First-principles data

stannite Cu2HgSiTe4 (space group I-42m), Al on Si's site, in the growth that favours it most
functional: r²SCAN+rVV10 with HSE06 band edges
charge-state 0 formation energy (EF at the VB maximum): 0.51 eV
charge-state -1 formation energy (EF at the VB maximum): 0.53 eV

Sr₃Bi₂Al₂O₃ (space group P6₃, No. 173)
functional: r²SCANh
heat of formation: -2.18 eV/atom

Zr2Ta3Cr (space group R-3m), on the lattice of Zr2V3Cr
functional: r2SCAN
density of states N(E) averaged over approximately EF ± 0.2 eV: 1.129 states/eV per atom

Ni₆AuIn₄Bi (space group P6̄m2, No. 187), Pb-for-In substitution (site 2 of 3), 1/12 substitution
functional: HSE06
energy of substitution: 0.35 eV

CdSe (space group Fm3̄m, No. 225), (100)-oriented surface
functional: r2SCAN
E_vac − EF: 5.15 eV

BaLaAuTeSe₂ (space group Cmcm, No. 63), vanadium-for-La substitution
functional: r²SCAN+rVV10 with HSE06 band edges
remark: further charges may be stable
zero-phonon line for electron capture in charge state 0: 1.21 eV
Franck–Condon relaxation energy on electron trapping by the 0 charge state: 0.37 eV
average phonon energy for electron capture in charge state 0: 16 meV
lower-bound Huang-Rhys factor for capture of an electron by the defect with charge 0: 23.8
classical activation energy for non-radiative electron capture by a centre of charge 0: 0.47 eV
luminescence band maximum for radiative capture of an electron by the defect with charge 0: 0.84 eV

Pt₃Rh (space group Pm3̄m, No. 221), under 4 GPa
functional: vdW-DF-C09
min. optical phonon freq. at Γ (imag. as negative): 140.1 cm⁻¹

Ba₃U₄N₉ (space group R3̄m, No. 166)
functional: r2SCAN
NN U–N separation: 2.18 Å
NN Ba–N separation: 2.86 Å

Ag₂HgSnS₂Se₂ (space group Fmm2, No. 42)
functional: optPBE-vdW
heat of formation: -0.24 eV/atom

HfO₂ (space group Pmn2₁, No. 31)
functional: r²SCAN+SOC
valence-band spin splitting: 0.00 meV
conduction-band spin splitting Δc: 150 meV

Ni₄GaGe (space group Pmc2₁, No. 26)
functional: r²SCAN+rVV10
shear modulus G: 72 GPa
Young's modulus: 193 GPa

AgZn₂GaO₄ (space group I4̄2m, No. 121), n-type conduction
functional: HSE06+SOC
Seebeck coefficient at 600 K and a carrier concentration of 1e+18 cm⁻³: -406 μV/K
Seebeck coefficient at 600 K and a carrier concentration of 1e+19 cm⁻³: -216 μV/K
Seebeck coefficient at 600 K and a carrier concentration of 1e+20 cm⁻³: -73 μV/K

(NH₄)₂Pt(C₂O₄)₂·2H₂O (space group P2₁/c, No. 14)
functional: r²SCAN+rVV10
cell volume per atom: 9.1 Å³/atom

Ni₃S (space group Cmcm, No. 63)
functional: MACE-MPA-0 (machine-learned potential)
remark: doubtful: it relaxed to a cell whose proportions differ from the given one's by over 8%
min. optical phonon freq. at Γ (imag. as negative): 65.97 cm⁻¹

LiSr2InI6 (space group R3)
functional: r²SCAN+rVV10
electric field gradient Vzz at Li: 0.00 ×10²¹ V/m²
electric field gradient Vzz at In: 0.36 ×10²¹ V/m²
In quadrupolar asymmetry parameter ηQ: 0.00
size of the In NMR quadrupolar coupling CQ: 6.69 MHz
max. NQR freq. (In): 1.11 MHz

zinc-blende ZnS, complex of a Cl-for-S substitution and an Al-for-Zn substitution
functional: r2SCAN
remark: Al_Zn–Cl_S(+2) is lower with its parts further apart
metastable E(2+/+) - E_VBM: 2.28 eV